First-principles data

Task: estimate the DFT-r2SCAN result for manganese gallium nitride (Cmcm).
Answer: lead of parallel spins with both orders on one structure -120.4 meV per magnetic atom, change of the lead of parallel spins for each 1% more volume -6.37 meV per magnetic atom and size of the moments with parallel spins over that in the opposed order 0.95